compound	symmetry	case	functional	remark	lattice constant a [Å]	lattice constant c [Å]	mean distance from the doped site to its 6 nearest neighbours [Å]	change in volume per atom [%]
Ca3NaO6Ru	R-3c, no. 167	Ir(Ru), sublattice concentration 1/4	DFT-r2SCAN	not the ground state	9.222	11.12	1.975	0.143